Calculated properties

crystal  symmetry  method  result
BiSF  P4/nmm  MS-B86bl  unit cell volume 109.4 Å³; number of formula units Z 2; volume per atom 18.23 Å³
Mg5RhPd5Bi  Pmmm  r2SCAN  unit cell volume (Z = 2) 394.3 Å³
Tl2SeBr6  Fm-3m  LDA  unit cell volume 1024 Å³; number of formula units Z 4
NiHgC₆N₆  Fm3̄m  HSE06  unit cell volume 1258 Å³; number of atoms in the cell 56; volume per atom 22.47 Å³
CsCl-type CsI  Pm3̄m  r2SCAN+rVV10  unit cell volume 93.36 Å³; number of formula units Z 1; volume per atom 46.68 Å³
cadmium lead oxide (CdPbO₂)  P4mm  vdW-DF-C09  unit cell volume 66.53 Å³; number of formula units Z 1
Cd₄SeS₃  Amm2  GAM  unit cell volume 470.4 Å³; number of formula units Z 2
lanthanum copper aluminum germanide (LaCuAl₄Ge₂)  R3̄m  PBEsol  unit cell volume (hexagonal axes, Z = 3) 467.6 Å³
stannite-type Cu₂ZnSnSe₄  -  vdW-DF-C09  unit cell volume 378.8 Å³; number of formula units Z 2
2H-CuInO2  P63/mmc  LDA  unit cell volume (8 atoms) 107.2 Å³
HfSnS4  P2/m  PBE+D3(BJ)  unit cell volume (6 atoms) 133.2 Å³
CdTa2O6  Imm2  GAM  unit cell volume (Z = 2) 239.8 Å³
U₈VMo₂Tc intermetallic  Pmmm  r2SCAN+rVV10  unit cell volume 209.2 Å³; number of atoms in the cell 12
Zr2TiSiO8  Cmm2  MACE-MPA-0 (machine-learned potential)  unit cell volume 268.2 Å³; number of formula units Z 2; volume per atom 11.17 Å³
Ta2Nb3Fe  Cm  PBEsol  unit cell volume (12 atoms) 195.9 Å³; volume per atom 16.32 Å³
Pt₂AgZn₂ intermetallic  P4/mbm  r2SCAN  unit cell volume (Z = 2) 155.1 Å³
Nb5Ga6  Cmmm  PET-MAD-S 1.6 (machine-learned potential)  unit cell volume 362.8 Å³; number of formula units Z 2
copper iridium oxide (Cu₂IrO₄)  P2/m  r2SCAN  unit cell volume 88.41 Å³; number of atoms in the cell 7
Al3GaSb2Bi2  Fmm2  CAM-B3LYP+SOC  unit cell volume 972.9 Å³; number of formula units Z 4; volume per atom 30.40 Å³
L12 NbRh₃  -  optB86b-vdW  unit cell volume (4 atoms) 57.92 Å³
Hg3Zn2CdS3Se3  P31m  Stillinger-Weber (force field)  unit cell volume (12 atoms) 297.0 Å³
K₂SCl₄Br₂  I4/m  r2SCAN  unit cell volume (18 atoms) 497.1 Å³
Na₂AgTlBr₅Cl  P1  r2SCAN  unit cell volume (10 atoms) 288.3 Å³
niobium zirconium tin oxide (NbZrSnO₆)  P3m1  MACE-MPA-0 (machine-learned potential)  unit cell volume (Z = 1) 104.7 Å³; volume per atom 11.63 Å³